Q: What does PET-OMat-S (machine-learned potential) give for CaZn<sub>4</sub>Si<sub>3</sub> (space group P4/mmm, No. 123)?
A: The formation energy from the elements is -0.14 eV/atom.

Q: What does r2SCAN give for Cs<sub>2</sub>KGdF<sub>6</sub> (space group I4/m, No. 87)?
A: The magnetic moment per atom is 0.70 μ_B/atom.

Task: estimate the r2SCAN result for lithium metaborate (space group Pca2<sub>1</sub>, No. 29).
Answer: magnetic moment per atom 0.00 μ_B/atom

Task: estimate the r2SCAN result for LaAsS<sub>3</sub> (space group Pna2<sub>1</sub>, No. 33).
Answer: highest polar LO phonon frequency 367 cm-1

Task: estimate the r2SCAN result for RbScS2 (space group R-3m) (at 300 K).
Answer: phonon thermal conductivity (κ<sub>ph</sub>) 4.6 W/mK, isotope-pure lattice thermal conductivity (LTC) 4.6 W/mK, polycrystalline lattice thermal conductivity (100 nm grain size) 3.2 W/mK, thermal diffusivity α (lattice only) 2.9 mm²/s, constant-volume heat capacity 1.58 MJ/(m³ K) and heat-capacity-weighted anharmonic phonon linewidth as a percentage of frequency 2.0

Q: What does r2SCAN give for Ba<sub>2</sub>HfO<sub>4</sub> (space group I4/mmm, No. 139) (at a temperature of 600 K)?
A: The single-grain lattice thermal conductivity κ<sub>l</sub> (a axis, 100 nm grain) is 2.1 W/mK, the κ<sub>L</sub> along b in a single 100 nm grain is 2.1 W/mK and the lattice thermal conductivity κ<sub>L</sub> of an individual 100 nm crystallite along the c axis is 1.5 W/mK.

Task: estimate the r2SCAN result for Mg<sub>14</sub>ZnSi (space group P-6m2, No. 187).
Answer: V<sub>zz</sub> at the Zn nucleus -0.22 ×10²¹ V/m², η of the EFG at Zn 0.00, unsigned quadrupole coupling constant (QCC) of Zn 0.640 MHz, highest NQR transition frequency for Zn 0.192 MHz, V<sub>zz</sub> at the Si nucleus 0.80 ×10²¹ V/m² and η of the EFG at Si 0.00

Task: estimate the r2SCAN result for Nb<sub>2</sub>RuTe<sub>4</sub> (space group C2/m, No. 12).
Answer: computed band gap 0.00 eV